Calculated properties

EAM (force field) predicts that NiAl7 (Fm-3m) has a polycrystalline longitudinal elastic wave velocity v_l of 6.592 km/s, a polycrystalline transverse sound velocity of 3.390 km/s and a Debye temperature derived from elastic moduli of 449.2 K.

DFT-PBEsol gives ordered Mg0.5Hg0.25Zn0.25Se0.25Te0.75 (#8) a polycrystalline longitudinal elastic wave velocity v_l of 3.421 km/s, a polycrystalline transverse sound velocity of 1.669 km/s and a Debye temperature derived from elastic moduli of 178.5 K.

PET-OMat-S (machine-learned potential) gives Ba3PCl3 (#221) a polycrystalline longitudinal elastic wave velocity v_l of 3.969 km/s, a polycrystalline transverse sound velocity of 2.330 km/s and a Debye temperature derived from elastic moduli of 228.6 K.

DFT-PBEsol predicts that ordered Al0.75In0.25P0.5Sb0.5 (#8) has a polycrystalline longitudinal elastic wave velocity v_l of 5.134 km/s, a polycrystalline transverse sound velocity of 2.835 km/s and a Debye temperature derived from elastic moduli of 319.2 K.

DFT-r2SCAN gives Ca3PbF8 (Pm-3m) a polycrystalline longitudinal elastic wave velocity v_l of 5.457 km/s, a polycrystalline transverse sound velocity of 2.857 km/s and a Debye temperature derived from elastic moduli of 390.6 K.

DFT-PBEsol gives WIrO4 (Cmmm) a polycrystalline longitudinal elastic wave velocity v_l of 6.108 km/s, a polycrystalline transverse sound velocity of 2.894 km/s and a Debye temperature derived from elastic moduli of 437.2 K.

DFT-PBEsol gives CoRh (#62) a polycrystalline longitudinal elastic wave velocity v_l of 5.899 km/s, a polycrystalline transverse sound velocity of 3.168 km/s and a Debye temperature derived from elastic moduli of 458.6 K.

DFT-PBEsol predicts that Pd2PtSn4 (#12) has a polycrystalline longitudinal elastic wave velocity v_l of 4.017 km/s, a polycrystalline transverse sound velocity of 1.928 km/s and a Debye temperature derived from elastic moduli of 236.7 K.